Computed values

We ran DFT (r2SCAN) on Pd4Cu2Au5 (C2/m) and found that its mean Bader basin volume (Pd) is 15.6 Å³, its mean Bader basin volume (Cu) is 11.5 Å³ and its mean Bader basin volume (Au) is 17.9 Å³.
We ran DFT (r2SCAN) on VNi5Zn2 (I4/mmm) and found that its mean Bader basin volume (V) is 9.1 Å³, its mean Bader basin volume (Ni) is 11.6 Å³ and its mean Bader basin volume (Zn) is 11.2 Å³.
When C12H28Cs2MgN12O22 (P-1) is calculated with r2SCAN+rVV10, the mean Bader basin volume (Cs) is 34.8 Å³, the mean Bader basin volume (Mg) is 4.6 Å³, the mean Bader basin volume (C) is 4.1 Å³, the mean Bader basin volume (O) is 17.7 Å³, the mean Bader basin volume (N) is 13.8 Å³ and the mean Bader basin volume (H) is 1.9 Å³.
When Ba3Th2PuN6 (C2/m) is calculated with DFT (r2SCAN), the mean Bader basin volume (Ba) is 24.7 Å³, the mean Bader basin volume (Th) is 19.6 Å³, the mean Bader basin volume (Pu) is 17.7 Å³ and the mean Bader basin volume (N) is 16.7 Å³.